Calculated properties

r²SCAN run on SrPdAl3 (I4mm) finished: unit cell volume = 208.9 Å³, number of formula units Z = 2